Simulation summary

Crystal  Symmetry  Method  Result
Sr2AuIn6  P-3m1  r2SCAN  unsigned quadrupole coupling constant (QCC) of In 118 MHz; highest-frequency In NQR line 18.2 MHz
Sc2TaIr5B2  No. 127  r2SCAN  unsigned quadrupole coupling constant (QCC) of Ta 431 MHz; highest-frequency Ta NQR line 92.4 MHz; asymmetry parameter η of the B EFG tensor 0.18
Tl2Ag2ThTe4  C2/m  r2SCAN+rVV10  unsigned quadrupole coupling constant (QCC) of Th 848 MHz; highest-frequency Th NQR line 250 MHz
BaIrZn2  Cmcm  r2SCAN  unsigned quadrupole coupling constant (QCC) of Zn 24.3 MHz; highest-frequency Zn NQR line 7.29 MHz
TiTaGe2Sb2  No. 99  r2SCAN  unsigned quadrupole coupling constant (QCC) of Ta 1192 MHz; highest-frequency Ta NQR line 255 MHz; Vzz at the Ge nucleus -13.6 ×10²¹ V/m²; asymmetry parameter η of the Ge EFG tensor 0.02; unsigned quadrupole coupling constant (QCC) of Ge 64.4 MHz; highest-frequency Ge NQR line 10.7 MHz
TiVFe  No. 63  r2SCAN  unsigned quadrupole coupling constant (QCC) of V 1.67 MHz; highest-frequency V NQR line 0.326 MHz; Vzz at the Fe nucleus -1.65 ×10²¹ V/m²; asymmetry parameter η of the Fe EFG tensor 0.02
Sc8Ru2Pd  No. 44  r2SCAN  unsigned quadrupole coupling constant (QCC) of Pd 102 MHz; highest-frequency Pd NQR line 28.8 MHz
RbKGeSe2S  No. 12  r2SCAN+rVV10  unsigned quadrupole coupling constant (QCC) of K 1.25 MHz; highest-frequency K NQR line 0.625 MHz; Vzz at the Ge nucleus -7.85 ×10²¹ V/m²; asymmetry parameter η of the Ge EFG tensor 0.79; unsigned quadrupole coupling constant (QCC) of Ge 37.2 MHz; highest-frequency Ge NQR line 5.88 MHz
Au2GeBi  No. 59  r2SCAN  unsigned quadrupole coupling constant (QCC) of Bi 101 MHz; highest-frequency Bi NQR line 16.2 MHz
Ba3Hf2O5S2  No. 139  r2SCAN  unsigned quadrupole coupling constant (QCC) of S 4.73 MHz; highest-frequency S NQR line 2.37 MHz
BaCuGaGe2  No. 119  r2SCAN  unsigned quadrupole coupling constant (QCC) of Cu 8.92 MHz; highest-frequency Cu NQR line 4.46 MHz; Vzz at the Ga nucleus -4.68 ×10²¹ V/m²; asymmetry parameter η of the Ga EFG tensor 0.00; unsigned quadrupole coupling constant (QCC) of Ga 19.4 MHz; highest-frequency Ga NQR line 9.69 MHz
ThGaAl  No. 187  r2SCAN  unsigned quadrupole coupling constant (QCC) of Ga 2.10 MHz; highest-frequency Ga NQR line 1.05 MHz; Vzz at the Al nucleus -0.37 ×10²¹ V/m²; asymmetry parameter η of the Al EFG tensor 0.00; unsigned quadrupole coupling constant (QCC) of Al 1.32 MHz; highest-frequency Al NQR line 0.396 MHz
Ti3V2Zn  P4/mmm  r2SCAN  unsigned quadrupole coupling constant (QCC) of Zn 3.88 MHz; highest-frequency Zn NQR line 1.16 MHz
VCoNi  No. 63  r2SCAN  unsigned quadrupole coupling constant (QCC) of Co 31.4 MHz; highest-frequency Co NQR line 6.59 MHz; Vzz at the Ni nucleus 1.83 ×10²¹ V/m²; asymmetry parameter η of the Ni EFG tensor 0.47; unsigned quadrupole coupling constant (QCC) of Ni 7.18 MHz; highest-frequency Ni NQR line 3.72 MHz
BaBPO5  P3221  r2SCAN  unsigned quadrupole coupling constant (QCC) of B 0.835 MHz; highest-frequency B NQR line 0.453 MHz; Vzz at the P nucleus 5.42 ×10²¹ V/m²; asymmetry parameter η of the P EFG tensor 0.95
ZnCrP2O7  No. 14  r2SCAN+U  unsigned quadrupole coupling constant (QCC) of Cr 20.4 MHz; highest-frequency Cr NQR line 10.6 MHz
Bi3TiTaO9  P21  r2SCAN  unsigned quadrupole coupling constant (QCC) of Ta 700 MHz; highest-frequency Ta NQR line 149 MHz
CuMgP2O7  P21/c  r2SCAN+U  unsigned quadrupole coupling constant (QCC) of Mg 6.12 MHz; highest-frequency Mg NQR line 1.77 MHz
LaScPd6  No. 123  r2SCAN  unsigned quadrupole coupling constant (QCC) of Sc 0.732 MHz; highest-frequency Sc NQR line 0.157 MHz
SrNi4Ga8  I4/mmm  r2SCAN  unsigned quadrupole coupling constant (QCC) of Ni 10.5 MHz; highest-frequency Ni NQR line 5.36 MHz
KNbOBr2Cl2  No. 5  r2SCAN+rVV10  unsigned quadrupole coupling constant (QCC) of Nb 102 MHz; highest-frequency Nb NQR line 17.0 MHz; Vzz at the O nucleus -1.79 ×10²¹ V/m²; asymmetry parameter η of the O EFG tensor 0.38; unsigned quadrupole coupling constant (QCC) of O 1.11 MHz; highest-frequency O NQR line 0.323 MHz
SrCuAtO6  No. 149  r2SCAN+U  unsigned quadrupole coupling constant (QCC) of Cu 4.64 MHz; highest-frequency Cu NQR line 2.32 MHz; Vzz at the At nucleus 4.41 ×10²¹ V/m²; asymmetry parameter η of the At EFG tensor 0.00; Vzz at the O nucleus 12.6 ×10²¹ V/m²; asymmetry parameter η of the O EFG tensor 0.80
K3U3VSe8  No. 166  r2SCAN+rVV10  unsigned quadrupole coupling constant (QCC) of V 2.36 MHz; highest-frequency V NQR line 0.507 MHz
LaHfPd2  P4/mmm  r2SCAN  unsigned quadrupole coupling constant (QCC) of Hf 1185 MHz; highest-frequency Hf NQR line 254 MHz; Vzz at the Pd nucleus -8.29 ×10²¹ V/m²; asymmetry parameter η of the Pd EFG tensor 0.00; unsigned quadrupole coupling constant (QCC) of Pd 132 MHz; highest-frequency Pd NQR line 39.7 MHz